silver protactinium chloride (AgPaCl6) (C2/m)
functional: r2SCAN+rVV10
computed monolayer bandgap Eg: 1.68 eV
computed minimum direct band gap of the monolayer: 1.68 eV
computed monolayer band gap with spin-orbit coupling: 1.51 eV

BiBrCl2 (Cm)
functional: r2SCAN+rVV10
computed monolayer bandgap Eg: 3.62 eV
computed minimum direct band gap of the monolayer: 3.65 eV
computed monolayer band gap with spin-orbit coupling: 2.68 eV

titanium niobium sulfide (Ti2NbS6) (C2/m)
functional: r2SCAN+rVV10
computed monolayer bandgap Eg: 0.00 eV

SrCu intermetallic (P6_3/mmc)
functional: r2SCAN+rVV10
computed monolayer bandgap Eg: 0.00 eV